Simulation summary

Task: estimate the SevenNet-0+D3(BJ) (machine-learned potential) result for InSbSe₂Te in R3m, no. 160.
Answer: conventional cell volume (hexagonal axes, Z = 3) 409.5 Å³

Task: estimate the DFT (PBEsol) result for Ti₂ZrCN₂ in P3m1, no. 156.
Answer: cell volume (6 atoms) 62.32 Å³ and volume per atom 10.39 Å³